Calculated properties

Crystal, Symmetry, Theory, Result
HfV2, I4122, r2SCAN meta-GGA, Im ε_inter at ħω = 0.5 eV 72; Im ε_inter at ħω = 0.75 eV 56; Im ε_inter at ħω = 1 eV 45; Im ε_inter at ħω = 1.25 eV 38; Im ε_inter at ħω = 1.5 eV 34; Im ε_inter at ħω = 2 eV 29
Ta2MnRh, P4/mmm, r2SCAN meta-GGA, Im ε_inter at ħω = 3 eV 21; Im ε_inter at ħω = 5 eV 11
Mg4PtAg, C2/m, r2SCAN meta-GGA, Im ε_inter at ħω = 0.5 eV 46; Im ε_inter at ħω = 0.75 eV 39; Im ε_inter at ħω = 1 eV 41; Im ε_inter at ħω = 1.25 eV 25; Im ε_inter at ħω = 1.5 eV 18; Im ε_inter at ħω = 2 eV 17
orthorhombic La2Ir2Ag, #71, r2SCAN meta-GGA, Im ε_inter at ħω = 0.5 eV 34; Im ε_inter at ħω = 0.75 eV 38; Im ε_inter at ħω = 1 eV 22; Im ε_inter at ħω = 1.25 eV 21; Im ε_inter at ħω = 1.5 eV 25; Im ε_inter at ħω = 2 eV 14